Calculated properties

Mg8Au2Al intermetallic (No. 44) | DFT-r2SCAN | colour CIELAB (L*): 89 | colour CIELAB (a*): -2 | colour CIELAB (b*): -1 | colour CIELAB (C*): 2
Ca2Cu3Al intermetallic (No. 194) | DFT-r2SCAN | absorption of a small sphere in water (400 to 700 nm): 26 μm²/μm³ | absorption of a small sphere in water (700 to 1350 nm): 4.6 μm²/μm³
Bi2O3 (bismuth oxide) (No. 14), Sn dopant on a Bi site, Wyckoff position 4e (0.21, 0.59, 0.07), at the chemical potential limit most favorable to the defect | r2SCAN with HSE06 band edges | formation energy with Fermi level in mid gap: 1.66 eV
L12 Ir3Ti, Nb dopant on a Ti site, 1 out of 8 | DFT-PBEsol | density of states within about 0.4 eV of the Fermi level: 0.681 states/eV per atom
Sc2Pd (Fd-3m), Ag substituting for Pd, 1 in 8 | SOGGA (remark: doubtful: it includes the strain energy of another functional's geometry) | substitution energy: 1.3 eV
Sc7NCl12 (R-3) | DFT-r2SCAN | resistivity times mean free path along worst axis: 455 ×10⁻¹⁶ Ω m² | spin polarisation of current: 86 %
Sc4As3S (No. 65), at the lattice parameters of Sc4As3Se | DFT-r2SCAN | lowest optical phonon at the zone centre (negative if imaginary): 114.5 cm⁻¹
Sr2Ti3O8 (strontium titanium oxide) (No. 12) | r2SCAN + spin-orbit coupling | valence spin splitting: 0.00 meV | valence spin splitting coefficient α: 0.00 eV Å | conduction spin splitting: 0.00 meV | conduction spin splitting coefficient α: 0.00 eV Å
CaCo12B6 (calcium cobalt boride) (No. 166) | r2SCAN + spin-orbit coupling | spin magnetisation: 0.65 T
WCu7 intermetallic (No. 225) | r2SCAN+rVV10 | energy of formation: 0.4 eV per atom
Cs2Pa3ReO12 (cesium protactinium rhenium oxide) (No. 166) | r2SCAN shifted to the HSE06 gap | refractive index at 589 nm (across c): 2.11 | refractive index at 589 nm (along c): 2.09
Tb2Rh3Si5 (terbium rhodium silicide) (No. 15) | DFT-r2SCAN | states at the Fermi level per eV per atom of its element (Tb 5d): 0.45 | states at the Fermi level per eV per atom of its element (Rh 4d): 0.49 | states at the Fermi level per eV per atom of its element (Si 3p): 0.22
SrB2H6 (No. 160) | DFT-HSE06 | calculated band gap: 5.6 eV
Cd3SSe2 (No. 156) | DFT-r2SCAN | lowest optical phonon at the zone centre (negative if imaginary): 22.15 cm⁻¹ | mean lattice thermal conductivity at 300 K: 6.147 W/(m K) | lattice thermal conductivity across the c axis at 300 K: 6.741 W/(m K) | mean lattice thermal conductivity at 300 K with a single isotope of each element: 6.285 W/(m K)
4H-SiC, Cl dopant on a C site neighboring N at an interstitial site | DFT-HSE06 (remark: Cl_C–N_i(+2) is lower with its parts further apart) | net spin moment (charge +2): 0 μB
Nb3HfCN3 (No. 221) | DFT-PBEsol (remark: without LO-TO splitting) | top optical phonon: 564 cm⁻¹
Li3GaRh2O6 (lithium gallium rhodium oxide) (No. 12) | r2SCAN + spin-orbit coupling | valence spin splitting: 0.00 meV | valence spin splitting coefficient α: 0.00 eV Å | conduction spin splitting: 0.00 meV | conduction spin splitting coefficient α: 0.00 eV Å
Y3PtIn3Si2 (P-62m) | DFT-r2SCAN | resistivity times mean free path along worst axis: 25.1 ×10⁻¹⁶ Ω m²
film of R-3 ScCl3 (0001) on Fm-3m CaTe (100) | r2SCAN+rVV10 | work of separation: 0.194 J/m² | shortest distance across: 3.77 Å | interface dipole: -0.0464 eV
Pm-3m CoAl(110) on Ia-3 Lu2O3(110) | r2SCAN+rVV10 (remark: this method failed a lab check: work of separation) | work of separation: 1.34 J/m²
L12 Zn3Mn | r2SCAN+DMFT at 600 K with a fixed double counting, paramagnetic | paramagnet's gap by DMFT: 0.0 eV | largest instantaneous local moment along one axis by DMFT: 2.68 μB | paramagnet's largest lasting local moment along one axis by DMFT: 2.20 μB
NaGdTiO4 (sodium gadolinium titanium oxide) (No. 57) | DFT-r2SCAN | field gradient Vzz (Na): -0.47 ×10²¹ V/m² | field gradient's asymmetry (Na): 0.19 | quadrupole coupling size (Na): 1.18 MHz | highest NQR line (Na): 0.596 MHz | field gradient Vzz (Gd): -18.1 ×10²¹ V/m² | field gradient's asymmetry (Gd): 0.65
Rh0.5Fe0.5Ga3 (No. 136), random substitutional alloy | DFT-r2SCAN | mixing energy: -13.5 meV/atom | interaction parameter: -0.216 eV per shared site | net spin moment: 0.12 μB/atom | density: 7.24 g/cm³ | volume above Vegard's law: 0.9 %
Sr2PdO3 (Immm) | r2SCAN+rVV10 | net moment: 0.0 μB per atom